Cu5Te2F (P-3m1) by r2SCAN+rVV10 → unit cell volume 142.6 Å³, number of atoms in the cell 8
CoFe₆Pt (P6̄m2) by DFT-PBEsol (remark: not the ground state) → unit cell volume (Z = 1) 95.38 Å³
AlCu (P4/mmm) by DFT-PBE → unit cell volume 27.14 Å³, number of formula units Z 1, volume per atom 13.57 Å³
Au₄Cu₃Mn (Pmma) by DFT (r2SCAN) → unit cell volume (Z = 2) 239.8 Å³
PdPtScZr (F4̄3m) by DFT (r2SCAN) → unit cell volume (16 atoms) 291.5 Å³
B₂NP (P4̄m2) by DFT (LDA) → unit cell volume 66.69 Å³, number of atoms in the cell 8
O₂₄Sb₇Y₉ (R3) by DFT (r2SCAN) → unit cell volume (hexagonal axes) 1900 Å³, number of formula units Z 3
HfInS₂ (R3̄m) by DFT (r2SCAN) → unit cell volume (hexagonal axes) 294.6 Å³, number of formula units Z 3
AlDyMgPb₂ (P3m1) by HISS → unit cell volume 143.5 Å³, number of atoms in the cell 5, volume per atom 28.70 Å³
HgSSeZn (P3m1) by DFT-PBEsol → unit cell volume (4 atoms) 95.00 Å³
GaZn₅ (Cmmm) by DFT (r2SCAN) → unit cell volume 178.0 Å³, number of formula units Z 2, volume per atom 14.83 Å³
O₆SbSrTa (F4̄3m) by MACE-MPA-0+D3(BJ) (machine-learned potential) → unit cell volume 496.5 Å³, number of formula units Z 4